- HfGe4O10 [Pbcn]: G0W0 with spin-orbit coupling theoretical bandgap 5.65 eV
- copper aluminum selenide (CuAlSe2) [P4_2/m]: r2SCANh theoretical bandgap 3.52 eV; vs experiment: CuAlSe2 (I-42d): band gap = 2.67 eV (direct)
- Rb2AuBr3Cl [Amm2]: HISS theoretical bandgap 0.00 eV
- V4Zn5 intermetallic [I4/mmm]: r²SCAN theoretical bandgap 0.00 eV
- ordered Ga1.5Al0.5Br3 [Cmc2_1]: r2SCAN+rVV10 theoretical bandgap 3.06 eV
- ScZrMn3Ga intermetallic [P6_3mc]: r²SCAN theoretical bandgap 0.00 eV
- barium protactinium arsenide (BaPaAs2) [R-3m]: HSE06 theoretical bandgap 0.44 eV
- Ca3Zn intermetallic [Cmcm]: BEEF-vdW theoretical bandgap 0.00 eV
- C28H26N4O4 [P-1]: HSE06 theoretical bandgap 3.31 eV
- hafnium palladium copper arsenide (Hf3Pd2Cu2As4) [Pm]: HSE06 theoretical bandgap 0.00 eV
- Lu2OSeF2 [R-3m], +2% biaxial strain in the (11-20) plane: LMBJ theoretical bandgap 4.32 eV
- ScCo2SiC [Cmcm]: r²SCAN theoretical bandgap 0.00 eV
- InSbSeTe2 [R3m], at 2 GPa: HSE06+D3(BJ) theoretical bandgap 0.34 eV
- Sc6P3Se2S [C2/m]: r²SCAN theoretical bandgap 0.00 eV
- CdSb [Pbca], on the r2SCAN+rVV10 structure: HSE06 theoretical bandgap 0.52 eV; vs experiment: band gap = 0.45 eV (298 K)
- cesium magnesium tin selenide (Cs2MgSn3Se8) [P2_12_12_1]: B3LYP (remark: it relaxed far from the starting structure) theoretical bandgap 2.73 eV; vs experiment: band gap = 1.92 eV (orthorhombic)
- Pd3Au intermetallic [I4/mmm], -2.25% biaxial strain in the (100) plane: optB88-vdW theoretical bandgap 0.00 eV
- C14H12Br2O2 [P-1]: HSE06 theoretical bandgap 3.31 eV
- CoPtAs [P4/nmm]: LDA theoretical bandgap 0.00 eV
- cesium indium telluride (CsInTe2) [C2/c], on the r2SCAN+rVV10 structure: HSE06 theoretical bandgap 2.29 eV; vs experiment: CsInTe2 (I4/mcm): band gap = 2.16 eV
- KMgZnBO3Cl2 [R3]: MS-B86bl theoretical bandgap 4.79 eV
- Ga2NP [Pmm2]: SCAN0 theoretical bandgap 1.02 eV
- weberite-type Na2ZnAlF7: HSE06 theoretical bandgap 7.37 eV
- magnesium silver arsenide (MgAgAs) [Pnma]: HSE06 theoretical bandgap 0.00 eV
- orthorhombic Ca2Ge: GW (G0W0@r2SCAN) theoretical bandgap 0.95 eV
- ordered Sc0.5In0.5N [P2/m]: HSE06 theoretical bandgap 2.68 eV
- EuPd(IO3)4 [P1]: r²SCAN theoretical bandgap 0.00 eV
- bismuth fluoride (BiF3) [P6_3/mmc]: HSE06 theoretical bandgap 6.78 eV
- Nb2IrCo intermetallic [R-3m]: HSE12s theoretical bandgap 0.00 eV
- CuAgO [Pn-3m], statistically disordered mixed crystal: HSE06 (remark: The cell didn't keep the structure that is given, since it was strained by 7%, so its values are those of a distorted form) theoretical bandgap 1.40 eV
- C9H8O [P2_1/c]: r2SCAN+rVV10 theoretical bandgap 2.67 eV
- Rb3TaPoSe3 [R3m]: r2SCAN+rVV10 theoretical bandgap 2.28 eV